DFT results

Crystal & Symmetry & Method & Cell volume per atom [Å³ per atom] \\
\hline
In1 N1 Sc2 & R3̄m & MACE-MPA-0 (machine-learned potential) & 17 \\